Within HSE06+SOC, holes in SbP<sub>3</sub>O<sub>9</sub> in Cc, No. 9 (remark: The holes are so heavy that they may hop rather than move in bands, which the calculation assumes) is found to have a S at carrier concentration 1e+18 cm⁻³ and T = 300 K of 740 μV/K, a S at carrier concentration 1e+19 cm⁻³ and T = 300 K of 541 μV/K, a S at carrier concentration 1e+20 cm⁻³ and T = 300 K of 343 μV/K and a S at carrier concentration 1e+21 cm⁻³ and T = 300 K of 143 μV/K.

Conduction-band electrons in BaO9Si3Sn in P-6c2 was studied in HSE06+SOC, where its S at carrier concentration 1e+18 cm⁻³ and T = 300 K equals -408 μV/K, its S at carrier concentration 1e+19 cm⁻³ and T = 300 K equals -217 μV/K and its S at carrier concentration 1e+20 cm⁻³ and T = 300 K equals -67 μV/K.